Calculated properties

According to GGA-PBEsol, Al₆Cu in R3̄, no. 148 has a unit cell volume (hexagonal axes) of 323.2 Å³, a number of formula units Z of 3 and a volume per atom of 15.39 Å³.